First-principles data

Formula; Space group; Case; experiment; Method; Remark; Result
CrNi4; I4/m, tetragonal; -; -; PET-OMat-S (machine-learned potential); -; "Voigt–Reuss–Hill shear modulus 104.1 GPa; Young's modulus (Voigt–Reuss–Hill average) 267.4 GPa; elastic stiffness constant C11 323.6 GPa; elastic stiffness constant C12 135.4 GPa; elastic stiffness constant C13 164.6 GPa; elastic stiffness constant C33 282.9 GPa"
ScInTe3; Cmc21, orthorhombic; -; -; the RPA on formation and cohesion (on r2SCAN's orbitals); -; "RPA cohesive energy 3.51 eV/atom; random-phase-approximation (RPA) formation energy -0.897 eV/atom"
Rb2ZnPu3O12; P-1, triclinic; -; -; r2SCAN+U; -; μ_0M_s 0.076 T
NiZr2Se6; C2/m, monoclinic; -; -; r2SCAN+rVV10; -; "colour parameter L* 63; a* -1; b* value 1; C* value in CIELAB color space 1"
ordered Ba0.5Sr0.5Ge2As2; P2/m, monoclinic; -; -; r²SCAN; doubtful: it includes the strain energy of another functional's geometry; formation energy per atom -0.4 eV/atom
VReSi4; Cmmm; -; -; r²SCAN; -; mean atomic volume 13 Å^3/atom
Hf2Co3InSn; R3m; -; -; r²SCAN; -; formation energy per atom -0.3 eV/atom
ordered FeSi0.75Ge1.25; C2, monoclinic; -; -; r²SCAN; doubtful: it includes the strain energy of another functional's geometry; formation energy per atom 0.1 eV/atom
Mg2Pt; Pnma, orthorhombic; -; -; r²SCAN; -; "σ_abs/V for a small spherical nanoparticle in water at λ = 400–700 nm 22 μm²/μm³; σ_abs/V for a small spherical nanoparticle in water at λ = 700–1350 nm 3.8 μm²/μm³"
YIrSi3; I4mm, tetragonal; p-type carriers; -; r2SCAN + SOC; The undoped crystal's own electrons and holes change the coefficient by 10 μV/K or more up to 10²¹ per cm³ at 300 K, up to 10²¹ at 600 K and up to 10²¹ at 900 K, and the second set's often at heavier doping and lower temperature too. Those values hang on the overlap, and on giving electrons and holes the same relaxation time. HSE06 gives these bands no gap; "peak thermoelectric power factor per relaxation time at 300 K 0.14 ×10¹⁰ W/(m K² s); peak thermoelectric power factor per relaxation time at 600 K 0.44 ×10¹⁰ W/(m K² s); peak thermoelectric power factor per relaxation time at 900 K 0.81 ×10¹⁰ W/(m K² s)"
MgZn2Ga; P4/mmm, tetragonal; -; -; r²SCAN; -; "colour parameter L* 94; a* -1; b* value -1; C* value in CIELAB color space 1"
Y2ScSi2; P4/mbm; -; -; r²SCAN; -; "spectral reflectance R(λ) at 450 nm 48 %; spectral reflectance R(λ) at 550 nm 46 %; spectral reflectance R(λ) at 633 nm 46 %; spectral reflectance R(λ) at 650 nm 45 %"
Ru7Ir; Fmm2, orthorhombic; -; -; GFN1-xTB (tight binding); -; mean atomic volume 14 Å^3/atom
AlPO4 (aluminium phosphate); Fddd, orthorhombic; -; AlPO4 (phase not stated): optical gap = 8.1 eV; r²SCAN; -; calculated band gap 6.5 eV
Ti4TaFe5; P4/mmm, tetragonal; -; -; r²SCAN; -; "Ti 3d PDOS at EF (states/eV/Ti atom) 0.27; Ta 5d PDOS at EF (states/eV/Ta atom) 0.55; Fe 3d PDOS at EF (states/eV/Fe atom) 0.33"
AgCu2SbS4; I-42m, tetragonal; p-type carriers; -; r2SCAN + SOC; The undoped crystal's own electrons and holes change the coefficient by 10 μV/K or more up to 10¹⁹ per cm³ at 300 K, up to 10²⁰ at 600 K and up to 10²⁰ at 900 K, and the second set's often at heavier doping and lower temperature too. Those values, of which some even have their sign reversed, hang on the gap, and on giving electrons and holes the same relaxation time. r2SCAN usually makes a gap too narrow. HSE06 gives these bands a gap of 0.72 eV; "Seebeck coefficient S at T = 300 K and doping concentration 1e+18 cm⁻³ -19 uV/K; Seebeck coefficient S at T = 300 K and doping concentration 1e+19 cm⁻³ 198 uV/K; Seebeck coefficient S at T = 300 K and doping concentration 1e+20 cm⁻³ 162 uV/K; Seebeck coefficient S at T = 300 K and doping concentration 1e+21 cm⁻³ 66 uV/K"
B2 ScIr; Pm-3m, cubic; (110) surface, 11.3-Å-thick slab; -; PET-OMAD-S (machine-learned potential); -; surface energy σ 2.0 J/m2
YScO3 (yttrium scandate); R-3, rhombohedral; (10-11) surface, 4.5-Å-thick slab; -; r²SCAN; -; surface ionisation energy 4.1 eV
LaYMg4; F-43m, cubic; -; -; r²SCAN; -; "La 5d PDOS per atom integrated over occupied states 2.9; occupied La 5d band centre relative to EF -1.30 eV; La 4f PDOS per atom integrated over occupied states 0.1; occupied La 4f band centre relative to EF -0.61 eV; Y 4d PDOS per atom integrated over occupied states 2.3; occupied Y 4d band centre relative to EF -1.07 eV"
Pd3Ag2Ga8; P2/m, monoclinic; -; -; r²SCAN; -; mean atomic volume 17 Å^3/atom
fergusonite terbium niobate; -; -; -; r²SCAN; 4f levels left out; "energy above the convex hull 0.0 meV per atom; crystal density 7.04 g/cm3"
Pr3BiO6; R-3; -; -; r²SCAN; -; energy separation between the two highest valence bands 0.37 eV
CdSbP; C2; -; -; r2SCAN+rVV10; -; "lattice thermal conductivity κa at 300 K from r2SCAN BTE calculations 3.30 W/m·K; b-axis lattice thermal conductivity at 300 K from the Boltzmann transport equation with r2SCAN 2.16 W/m·K; κL along c at 300 K (r2SCAN-BTE) 2.46 W/m·K; thermal-conductivity-weighted median phonon mean free path at 300 K from r2SCAN BTE calculations 55.6 nm; isotopically pure average lattice thermal conductivity at 300 K (r2SCAN, BTE) 2.59 W/m·K; proportion of heat-carrying phonon scattering due to four-phonon interactions in an r2SCAN BTE calculation at 300 K 10.0 %"
ZnNi3O4; Pm-3n, cubic; -; -; CHGNet 0.3.0 (machine-learned potential); -; mean atomic volume 10 Å^3/atom